{"formula": "ordered Cd0.625Hg0.375S", "sg": "No. 156", "case": "P3m1-ordered, unlike-pair fraction 12%", "xc": "DFT (LDA)", "energy measured from that of the P3m1 ordering with an unlike-pair fraction of 25% [meV per atom]": -0.666}